Formula & Symmetry & Theory & Result \\
\hline
Gd3NTe3 & P21/c & r²SCAN+rVV10 & volume of the conventional unit cell 804.2 Å³; number of atoms in the cell 28; volume per atom 28.72 Å³ \\
Fe3Ga2Si3 (iron gallium silicide) & #2 & r²SCAN & volume of the conventional unit cell 194.9 Å³; number of formula units Z 2 \\
ZrNiAgSi2 (zirconium nickel silver silicide) & #119 & HSE06 & volume of the conventional unit cell 151.5 Å³; number of formula units Z 2; volume per atom 15.15 Å³ \\
Na2UBr6 (sodium uranium bromide) & #225 & PET-OMat-S (machine-learned potential) & volume of the conventional unit cell (Z = 4) 1310 Å³ \\
LuCr2Ga4 intermetallic & #139 & PBEsol & volume of the conventional unit cell (14 atoms) 205.8 Å³ \\
Cd2SnS2Te & P3m1 & PET-MAD-S 1.6 (machine-learned potential) & volume of the conventional unit cell (Z = 1) 144.4 Å³ \\
K2ZnGeCl6 & R3 & AM05 & volume of the conventional unit cell (hexagonal axes) 1034 Å³; number of atoms in the cell 30 \\
Y5MgAu4 & P4/mmm & r²SCAN & volume of the conventional unit cell (Z = 1) 239.9 Å³; volume per atom 23.99 Å³ \\
β-sodium disulfide & #194 & HSE06 & volume of the conventional unit cell (Z = 2) 178.6 Å³ \\
Ti6CoAs2 (titanium cobalt arsenide) & #189 & r²SCAN & volume of the conventional unit cell (Z = 1) 139.2 Å³; volume per atom 15.47 Å³ \\
half-Heusler MnCoTe & - & r²SCAN & volume of the conventional unit cell (Z = 4) 199.7 Å³ \\
Cu4MnF7 (copper manganese fluoride) & #216 & PBE+U & volume of the conventional unit cell 757.9 Å³; number of atoms in the cell 48 \\
SiSb4S7 & #164 & vdW-DF3-opt2 & volume of the conventional unit cell (12 atoms) 277.3 Å³ \\
SrHfN2 (strontium hafnium nitride) & #129 & mBEEF & volume of the conventional unit cell 132.1 Å³; number of atoms in the cell 8 \\
Cd3SnS4 & P4/mmm & HISS & volume of the conventional unit cell (Z = 1) 168.8 Å³ \\
ScPd2Sb & Fm-3m & r²SCAN & volume of the conventional unit cell (Z = 4) 283.2 Å³ \\